compound & space group & functional & remark & magnetic moment [μB/formula unit] \\
\hline
MS2-LiB & - & GGA-PBE & - & 0.00 \\
Ba1 Pb1 Se6 V2 & #187 & HSE & another spin order may be lower & 2.00 \\
Hg4 Mg8 S15 Te1 Zn4 & #8 & r2SCANh & - & 0.00 \\
Al6 Ni11 Y2 & #166 & r²SCAN & - & 0.00 \\
Al1 As1 Se1 Zn1 & #31 & HSE & - & 0.00 \\
Al3 Sb1 V12 & #47 & r²SCAN & - & 0.47 \\
Co3Ni & I4/mmm & r²SCAN & - & 6.22 \\
Hf1 Mn2 Se4 & #12 & r2SCAN+rVV10 & - & 0.00 \\
BaSc2Cu9 & R-3m & r²SCAN & - & 0.00 \\
Bi1 Ca1 Se4 Y1 & #10 & HSEsol & - & 0.00 \\
Ba2 N4 Os1 & #12 & GGA-PBE & - & 0.00 \\
cubic Cs$_2$ZrI$_6$ & - & r2SCAN+rVV10 & - & 0.00 \\
Ge3 Hg1 Te4 & #221 & r2SCAN+rVV10 & - & 0.00 \\
B2 O5 Pb2 & #1 & HSE & - & 0.00 \\
S1 Sn1 Tl1 & #164 & r2SCAN+rVV10 & - & 0.00 \\
B1 Hf1 & #55 & GGA-PBE & - & 0.00 \\
PbTi2SnO6 & P4/mmm & r²SCAN & - & 0.00 \\
chalcopyrite CuGaS2 & I-42d & r²SCAN & - & 0.00 \\
Ti4Ir2N3 & P-3m1 & r²SCAN & - & 0.00 \\
UPtSn & P-62m & r²SCAN & other calculations of this phase find no net moment & 2.95 \\
Fe2 Mg2 O5 & #14 & r2SCAN+U & - & 0.00 \\
Pd3 Se4 & #166 & vdW-DF-cx & - & 0.00 \\
AuNi2 & I4/mmm & GGA-PBE & another spin order may be lower & 1.00 \\
Co1 La1 Ru1 Si2 Sr1 & #115 & r²SCAN & the magnetic order is undecided & 0.26 \\
Co1 Ge1 Ru1 Si1 & #31 & GGA-PBE & - & 0.46 \\
K1 La1 O6 Ru1 Zr1 & #216 & r²SCAN & another spin order may be lower & 2.0 \\
Hf2 O12 Pb1 Sc4 & #1 & r²SCAN & - & 0.00 \\
Ce1 Pd2 Si2 & #139 & r²SCAN & - & 0.00 \\
Cs2 F7 Np2 O4 P1 & #14 & r²SCAN & - & 6.00 \\
As15 Bi1 In16 & #217 & HSEsol & - & 0.00 \\
Cs1 H3 O6 P2 & #2 & r²SCAN & - & 0.00 \\
Co3 Pt1 & #139 & r²SCAN & - & 6.26 \\